DFT results

* alpha-BeCl2 (Ibam, orthorhombic), Ga-on-Be substitution (GaBe): HSE06 hybrid DFT E(+/0) - E_VBM 3.74 eV, E_CBM - E(+/0) 4.11 eV, E(0/-) - E_VBM 4.17 eV, E_CBM - E(0/-) 3.68 eV, E(-/3-) - E_VBM 7.79 eV, E_CBM - E(-/3-) 0.07 eV
* Ti3HfO8 (P-1, triclinic), Ti interstitial (Ti_i): DD-RSH-CAM E(4+/3+) - E_VBM 2.94 eV, E_CBM - E(4+/3+) 1.93 eV, E(3+/2+) - E_VBM 3.69 eV
* tetragonal NbYO4 (I4_1/a, tetragonal), Nb antisite on the Y site (NbY): r²SCAN with HSE06 band edges (remark: further charges may be stable) E(2+/+) - E_VBM 3.47 eV, E_CBM - E(2+/+) 1.99 eV, E_CBM - E(+/0) 1.40 eV
* Ga3CuAs2Se2 (P-4m2, tetragonal), missing Cu atom (VCu): DD-RSH-CAM E(0/-) - E_VBM 0.05 eV, E_CBM - E(0/-) 1.24 eV
* zircon-type HfSiO4, P-vacancy pair (PSi–VSi): HSE06 hybrid DFT (remark: P_Si–v_Si(+1) can rearrange into a lower defect; P_Si–v_Si can rearrange into a lower defect) E(+/0) - E_VBM 2.05 eV, E_CBM - E(+/0) 5.19 eV
* ZnO, Ga-N pair (GaZn–NO): PBE0 E(+/0) - E_VBM 0.93 eV
* GaIn2F5 (C2/c, monoclinic), H in an interstitial position (H_i): DD-RSH-CAM E(+/-) - E_VBM 2.15 eV, E_CBM - E(+/-) 1.51 eV
* cristobalite-type BAsO4 (I-4, tetragonal), missing O atom (VO): DD-RSH-CAM E(2+/+) - E_VBM 3.88 eV, E_CBM - E(2+/+) 5.65 eV, E(+/0) - E_VBM 3.97 eV, E_CBM - E(+/0) 5.57 eV
* InZn2AgS4 (I-42m, tetragonal), Sr-on-Ag substitution (SrAg): r²SCAN with HSE06 band edges E(+/0) - E_VBM 2.15 eV, E_CBM - E(+/0) 0.03 eV
* orthorhombic Ba2SiO4, As-on-Si substitution (AsSi): r²SCAN with HSE06 band edges E(+/-) - E_VBM 4.08 eV, E_CBM - E(+/-) 2.34 eV, E(-/3-) - E_VBM 5.40 eV, E_CBM - E(-/3-) 1.02 eV
* GaIn3O6 (Ia-3, cubic), missing O atom (VO): DD-RSH-CAM (remark: further charges may be stable) E(2+/+) - E_VBM 3.33 eV, E_CBM - E(2+/+) 0.48 eV, E(+/0) - E_VBM 3.46 eV, E_CBM - E(+/0) 0.36 eV
* GaInCuAgTe4 (I-4, tetragonal), Sr-on-Ag substitution (SrAg): DD-RSH-CAM E(+/0) - E_VBM 1.40 eV, E_CBM - E(+/0) 0.00 eV
* CdMgTe2 (Pmn2_1, orthorhombic), missing Te atom (VTe), Wyckoff position 2a (0, 0.41, 0.88): DD-RSH-CAM (remark: further charges may be stable) E(2+/0) - E_VBM 1.41 eV, E_CBM - E(2+/0) 1.50 eV, E(0/2-) - E_VBM 2.40 eV, E_CBM - E(0/2-) 0.50 eV
* ternary skutterudite Ge3Ir2S3, P-on-S substitution (PS), crystallographic site 18f, atomic coordinates (0.05, 0.6, 0.1): HSE06 hybrid DFT E(0/-) - E_VBM 0.01 eV, E_CBM - E(0/-) 1.58 eV
* HfO2 (Pca21), interstitial Ni: r²SCAN with HSE06 band edges (remark: further charges may be stable) E(+/0) - E_VBM 3.93 eV, E_CBM - E(+/0) 2.16 eV, E(0/2-) - E_VBM 4.85 eV, E_CBM - E(0/2-) 1.23 eV
* tetragonal TaYO4 (I4_1/a, tetragonal), N-on-O substitution (NO): r²SCAN with HSE06 band edges (remark: further charges may be stable) E(3+/2+) - E_VBM 1.12 eV, E_CBM - E(3+/2+) 4.93 eV, E(2+/0) - E_VBM 1.89 eV, E_CBM - E(2+/0) 4.16 eV, E(0/-) - E_VBM 1.92 eV, E_CBM - E(0/-) 4.14 eV